crystal  space group  method  result
orthorhombic Ti3CuP2  Pmc2_1  r²SCAN  E_form -0.98 eV atom⁻¹
tetragonal K2CuAuF6  I4/mmm  r²SCAN  volume per atom 15.3 Å³/atom